Computed values

According to r2SCAN+rVV10, Ca(110)/LaCrO₃(100) has a d_min (film–substrate) of 2.29 Å and a dipole-induced potential shift at the interface of -0.15 eV.

According to GW (G₀W₀@r2SCAN), Mg4Te3S (Pmm2) (start: r²SCAN) has a calculated Eg of 3.52 eV.

At the WC level, perovskite-type CeRh₃B (remark: doubtful: the average over energy may be far from the value at the Fermi level itself, and can even change the other way) shows a DOS within ~0.2 eV of EF of 2.317 states/eV per atom.

At the r2SCAN+rVV10 level, C₁₂H₇CuN₆O₂ (P2₁) shows an electron DOS effective mass of 11 m₀, a conduction-band effective DOS at 300 K of 9e+20 cm^-3, an energy difference between the first and second conduction bands of 0.00 eV, a mh of 19 m₀, a hole density-of-states effective mass of 13 m₀ and a 300 K effective density of valence-band states NV of 1.1e+21 cm^-3.